First-principles data

Formula; Space group; Case; Functional; Remark; Result
VCsP2O7; #14; -; r²SCAN+SOC; -; spin-only magnetisation 0.15 T
AlReGe; #107; 300 K; r2SCAN meta-GGA; -; "lattice thermal conductivity along the a axis within a single 100 nm grain 13 W/(m K); lattice contribution to the thermal conductivity along b within one grain of size 100 nm 13 W/(m K); κ_L ∥ c (within one 100 nm grain) 11 W/(m K)"
AlPS2Se2; #1; -; HSE06 hybrid DFT; -; compression modulus 22 GPa
Ga2MnSe2S2; #5; -; r2SCAN meta-GGA; -; "elastic stiffness constant C44 34.2 GPa; elastic stiffness constant C55 16.1 GPa; elastic stiffness constant C66 33.5 GPa; elastic stiffness constant C15 -2.2 GPa; elastic stiffness constant C25 -0.2 GPa; elastic stiffness constant C35 2.4 GPa"
Nb5VMo6; Immm; -; r2SCAN meta-GGA; -; average volume per atom 16.3 A^3/atom
CoMgBi2O6; #14; -; HSE06 hybrid DFT; -; theoretical band gap in one spin channel 2.97 eV
cubic CdCsCl3; #221; holes; r²SCAN+SOC; -; "peak τ-scaled power factor σS²/τ at 300 K 26 ×10¹⁰ W/(m K² s); peak τ-scaled power factor σS²/τ at 600 K 45 ×10¹⁰ W/(m K² s); peak τ-scaled power factor σS²/τ at 900 K 68 ×10¹⁰ W/(m K² s)"
Pt2TiS3Se3; #146; in the TiSn2S3Se3 lattice; rev-vdW-DF2; -; harmonic average of the effective mass of holes over crystal directions 1.296 m_0
Ag2PtIrLa4; #10; -; r2SCAN meta-GGA; -; "wavelength of the reflectance dip 480 nm; reflectance at the dip 35 %"
In6AsO12; R-3; -; r2SCAN meta-GGA; -; average volume per atom 11.9 A^3/atom
CuAs3O8; #12; -; r²SCAN+SOC; "The undoped crystal's own electrons and holes change the coefficient by 10 μV/K or more up to 10²⁰ per cm³ at 300 K, up to 10²¹ at 600 K and up to 10²¹ at 900 K, and the second set's often at heavier doping and lower temperature too. Those values, of which some even have their sign reversed, hang on the gap, and on giving electrons and holes the same relaxation time. r2SCAN usually makes a gap too narrow. HSE06 gives these bands a gap of 0.96 eV; The holes are so heavy that they may hop rather than move in bands, which the calculation assumes"; "Seebeck coefficient along the most conductive principal axis at 300 K without doping -203 μV K⁻¹; Seebeck coefficient along the most conductive principal axis at 600 K without doping -148 μV K⁻¹; Seebeck coefficient along the most conductive principal axis at 900 K without doping -137 μV K⁻¹; 300 K undoped thermopower along the axis of second-highest σ -190 μV K⁻¹; 600 K undoped thermopower along the axis of second-highest σ -148 μV K⁻¹; 900 K undoped thermopower along the axis of second-highest σ -128 μV K⁻¹"
α-TeO2; -; N_O defect, at the allowed chemical potentials that minimize its formation energy; r²SCAN with HSE06 band edges; -; formation energy (E_F = E_g/2) 3.00 eV
Sr6Se5; #12; holes; r²SCAN+SOC; The undoped crystal's own electrons and holes change the coefficient by 10 μV/K or more up to 10¹⁸ per cm³ at 300 K, up to 10²⁰ at 600 K and up to 10²⁰ at 900 K, and the second set's often at heavier doping and lower temperature too. Those values, of which some even have their sign reversed, hang on the gap, and on giving electrons and holes the same relaxation time. r2SCAN usually makes a gap too narrow. HSE06 gives these bands a gap of 0.71 eV; "thermopower S with 1e+18 carriers/cm³ at 600 K -326 μV K⁻¹; thermopower S with 1e+19 carriers/cm³ at 600 K -126 μV K⁻¹; thermopower S with 1e+20 carriers/cm³ at 600 K 340 μV K⁻¹; thermopower S with 1e+21 carriers/cm³ at 600 K 164 μV K⁻¹"
Heusler AlHfPd2; -; -; r2SCAN meta-GGA; -; "ε_2^inter(0.5 eV) 36; ε_2^inter(0.75 eV) 28; ε_2^inter(1 eV) 45; ε_2^inter(1.25 eV) 26; ε_2^inter(1.5 eV) 15; ε_2^inter(2 eV) 6.5"
W2TeSe3; P3m1; -; r²SCAN+rVV10 shifted to the HSE06 gap; -; "theoretical absorption onset energy minus bandgap 0.51 eV; absorption threshold for vertical transitions at α = 10 μm⁻¹ 2.03 eV; direct contribution to the absorption coefficient at 589 nm 16 per μm; limiting efficiency of a 0.5-micrometre-thick solar cell based on the direct absorption spectrum 20.8 %"
SnMg2SiAs4; #82; -; SevenNet-l3i5 (machine-learned potential); -; average volume per atom 26.4 A^3/atom
Ba(ClO3)2·H2O; C2/c; -; HSE06 hybrid DFT; -; theoretical electronic band gap 7.10 eV
Cr2MgAgO8; #12; -; r²SCAN shifted to the HSE06 gap; -; "refractive index n (λ → ∞) 2.29; high-frequency dielectric constant 5.26; optical birefringence (λ → ∞) 0.207; birefringence (λ = 589 nm) 1.056; absorption threshold for vertical transitions at α = 1 μm⁻¹ 1.96 eV"
W3Ru3Ir2; Pmmm; -; r2SCAN meta-GGA; -; "volume-normalized absorption cross section of a small nanosphere in water (400–700 nm) 8.1 μm²/μm³; volume-normalized absorption cross section of a small nanosphere in water (700–1350 nm) 3.3 μm²/μm³"
AuNi; -; (001) film, ~14 Å thick, outermost Au replaced by Pd; PBEsol+SOC; -; electron work function 4.94 eV
BiOCl/MoSeS vdW heterojunction; -; -; r²SCAN+rVV10; -; "interlayer binding energy per unit area 13.9 meV Å⁻²; interlayer spacing 3.32 Å; dipole-induced potential step at the interface -0.0658 eV"
Sn2RbBrCl4; #140; -; r²SCAN+rVV10; -; electron effective mass m* 0.40 m_0
NiTe2O5; #62; -; r²SCAN+U shifted to the HSE06 gap; -; "absorption threshold for vertical transitions at α = 1 μm⁻¹ 3.89 eV; theoretical absorption onset energy minus bandgap 0.03 eV; absorption threshold for vertical transitions at α = 10 μm⁻¹ 4.13 eV; direct contribution to the absorption coefficient at 589 nm 0.00 per μm; limiting efficiency of a 0.5-micrometre-thick solar cell based on the direct absorption spectrum 0.1 %"
GaHf4C2S; #187; -; r2SCAN meta-GGA; -; "main component V_zz of the EFG tensor at Ga -17.0 ×10²¹ V/m²; (V_xx − V_yy)/V_zz at the Ga site 0.00; Ga quadrupolar coupling magnitude 70.2 MHz; position of the highest-frequency peak in the gallium NQR spectrum 35.1 MHz; main component V_zz of the EFG tensor at C 0.32 ×10²¹ V/m²; (V_xx − V_yy)/V_zz at the C site 0.00"
MgBe2S3; Cc; Li on Be's site, site 4a at 0.5 0.24 0.99, in the growth that favours it most; r²SCAN with HSE06 band edges; further charges may be stable; "formation energy E_f of the defect with charge +1 for a Fermi level at the top of the valence band 1.29 eV; formation energy E_f of the defect with charge 0 for a Fermi level at the top of the valence band 1.12 eV; formation energy E_f of the defect with charge -1 for a Fermi level at the top of the valence band 2.04 eV"
Co5Cu3; #25; -; BEEF-vdW; -; net spin moment 1.00 μB per atom
Dy2Au2In; P4/mbm; -; r2SCAN meta-GGA; -; "free-carrier plasma energy without interband screening 4.00 eV; minimum principal-axis bare plasma energy ħω_p,min 3.05 eV; position of the lowest plasmon resonance 11.57 eV; localized surface plasmon resonance quality factor −ε_1/ε_2 at 633 nm 0.63; solar absorptance α_s (opaque) 38 %; visible transmittance T_vis at a film thickness of 10 nm 36 %"
MgPdBi; F-43m; -; PBEsol+SOC; -; "λ_e-ph 0.31; percentage of the electron-phonon coupling constant λ from the three lowest branches 55 %; SC transition temperature (Tc) 0.00 K; anisotropic superconducting transition temperature 0.00 K; electronic heat capacity coefficient renormalised by electron-phonon coupling 3.3 mJ/(K² mol of formula units); spin-summed density of states at the Fermi energy 0.36 per eV per atom"
P63/mcm Ti5Si3(10-10)/Cmc21 Si2N2O(110) interface; -; -; r²SCAN+rVV10; this method failed a lab check: work of separation; work of separation W_sep 2.89 J m-2
Cu7As; Pmmn; -; r²SCAN+rVV10; -; ρλ product along the least favorable axis 33.1 ×10⁻¹⁶ Ω m²
In2Ag2TeS3; #5; -; r²SCAN+SOC; The undoped crystal's own electrons and holes change the coefficient by 10 μV/K or more up to 10¹⁹ per cm³ at 900 K, and the second set's often at heavier doping and lower temperature too. Those values hang on the gap, and on giving electrons and holes the same relaxation time. r2SCAN usually makes a gap too narrow. HSE06 gives these bands a gap of 1.29 eV; "ratio of electrical conductivity to relaxation time along the highest-conductivity axis at 600 K without doping 0.0032 ×10¹⁸ per Ω m s; ratio of electrical conductivity to relaxation time along the highest-conductivity axis at 900 K without doping 0.075 ×10¹⁸ per Ω m s; intrinsic conductivity per relaxation time σ/τ at 600 K along the second most conductive axis 0.0030 ×10¹⁸ per Ω m s; intrinsic conductivity per relaxation time σ/τ at 900 K along the second most conductive axis 0.071 ×10¹⁸ per Ω m s; σ_3/τ (undoped, 600 K) 0.0026 ×10¹⁸ per Ω m s; σ_3/τ (undoped, 900 K) 0.062 ×10¹⁸ per Ω m s"
Sc2InGa; Pmma; -; r2SCAN meta-GGA; -; electronic density of states at the Fermi level N(E_F) 0.41 per eV per atom